First-principles data

Os-terminated Os/Re bilayer supported on Rh(111) under 10000 Pa at 80 °C; RPBE (remark: counted from water less hydrogen); ΔE_O -0.03 eV
Pt(111) (T = 350 °C, p = 100 Pa); VASP (RPBE) (remark: counted from water less hydrogen); ΔE_O 1.29 eV
Ir/Ru(0001) surface (T = 160 °C, p = 10000 Pa); our DFT code (PBE) (remark: counted from water less hydrogen); ΔE_O 1.11 eV